Calculated properties

- Lu/a-ZrO2 gate stack: r2SCAN with HSE06 band edges (remark: a learned potential made the glass; doubtful) p-SBH 4.281 eV
- Zr5NbRu6 (space group Immm): r2SCAN bulk elastic modulus 201 GPa